With SevenNet-0 (machine-learned potential), we obtain for Cs2FCl (R-3m) a unit cell volume (hexagonal axes, Z = 3) of 426.7 Å³ and a volume per atom of 35.56 Å³.

With SevenNet-l3i5 (machine-learned potential), we obtain for BaCaSn2O6 (R32) a unit cell volume (hexagonal axes, 30 atoms) of 417.9 Å³.

With PET-OMat-S (machine-learned potential), we obtain for Li2Mn3VO8 (R-3m) a unit cell volume (hexagonal axes, Z = 3) of 447.6 Å³.

Calculations on PbZnBiH (P3m1) with GGA-PBEsol yield a unit-cell volume of 83.83 Å³, a number of atoms in the cell of 4 and a volume per atom of 20.96 Å³.

Calculations on MnAlSn (P4/nmm) with r²SCAN yield a cell volume V of 109.9 Å³ and a number of atoms in the cell of 6.

With r²SCAN, we obtain for Dy2ScGe2 (P4/mbm) a conventional cell volume (10 atoms) of 226.7 Å³.

With r²SCAN+rVV10, we obtain for In4Te3Se (P2/c) a cell volume (16 atoms) of 454.4 Å³.

Calculations on Fe2Ni9Cu (P4/mmm) with EAM (force field) yield a unit cell volume of 133.3 Å³ and a number of atoms in the cell of 12.

With r²SCAN, we obtain for Ag2Re3Se6 (C2/c) a cell volume (88 atoms) of 2165 Å³.

With RPBE, we obtain for In3GaN4 (R3m) a unit cell volume (hexagonal axes) of 376.2 Å³ and a number of formula units Z of 3.

Calculations on MgGe2O5 (Pbam) with r²SCAN yield a cell volume V (32 atoms) of 321.9 Å³.

Calculations on scandium aluminate (R3c) with GGA-PBE yield a conventional cell volume (hexagonal axes) of 301.5 Å³, a number of atoms in the cell of 30 and a volume per atom of 10.05 Å³.

With r²SCAN, we obtain for A15 Ta3Si (Pm-3n) a unit cell volume of 132.5 Å³ and a number of atoms in the cell of 8.

Calculations on SrPdNi4 (P-6m2) with HSE12s (remark: doubtful: the run may have ended in a false, metastable or unconverged electronic or spin state) yield a conventional cell volume of 104.3 Å³ and a number of formula units Z of 1.

With r²SCAN+D3(BJ), we obtain for AlClBrI (P21/m) a volume of the conventional unit cell (8 atoms) of 287.3 Å³.

Calculations on SnGeS2Se2 (P3m1) with rVV10 yield a unit cell volume of 141.9 Å³ and a number of atoms in the cell of 6.

With r²SCAN+U, we obtain for KNa2Ag2F5 (R3m) a cell volume (hexagonal axes) of 426.3 Å³, a number of atoms in the cell of 30 and a volume per atom of 14.21 Å³.

Calculations on simple cubic germanium with GGA-PBEsol yield a unit cell volume of 18.98 Å³ and a number of atoms in the cell of 1.

Calculations on antimony(III) oxyfluoride (Pna21) with PET-OMat-S+D3(BJ) (machine-learned potential) yield a conventional cell volume of 201.4 Å³, a number of atoms in the cell of 12 and a volume per atom of 16.78 Å³.

Calculations on HfW2N3 (P-3m1) with GGA-PBE yield a unit cell volume of 64.42 Å³, a number of formula units Z of 1 and a volume per atom of 10.74 Å³.

Calculations on Ni3Cu (Pmmm) with GGA-PBEsol yield a unit cell volume (4 atoms) of 42.10 Å³.

With LDA, we obtain for CdZn6O7 (R3m) a volume of the unit cell (hexagonal axes, 42 atoms) of 505.4 Å³.

With r²SCAN+rVV10, we obtain for TmBi2O4I (P4/mmm) a cell volume of 143.4 Å³ and a number of formula units Z of 1.

Calculations on lithium orthotantalate (P2/c) with HSE yield a cell volume V of 447.4 Å³ and a number of formula units Z of 6.

With r²SCAN, we obtain for ZrVO4 (I41/a) a unit cell volume of 255.8 Å³, a number of formula units Z of 4 and a volume per atom of 10.66 Å³.

With GGA-PBEsol, we obtain for Hf3SnS8 (P2) a volume of the unit cell of 258.4 Å³ and a number of atoms in the cell of 12.

Calculations on TiNiGa (P-62m) with GGA-PBE yield a conventional cell volume of 125.8 Å³, a number of formula units Z of 3 and a volume per atom of 13.98 Å³.

With r²SCAN, we obtain for La3Ni2Ga (P21/c) a cell volume of 598.8 Å³ and a number of atoms in the cell of 24.

Calculations on Fe5Pd (P-3m1) with EAM (force field) yield a unit cell volume of 74.89 Å³, a number of atoms in the cell of 6 and a volume per atom of 12.48 Å³.

Calculations on Pt3VC32S16F48 (P-1) with r²SCAN+D4 yield a cell volume V of 1439 Å³ and a number of atoms in the cell of 100.

With r²SCAN, we obtain for Al (Fm-3m) a volume of the unit cell (4 atoms) of 63.71 Å³.

With r²SCAN, we obtain for LaCu2Au4 (Pnma) a cell volume of 513.2 Å³, a number of atoms in the cell of 28 and a volume per atom of 18.33 Å³.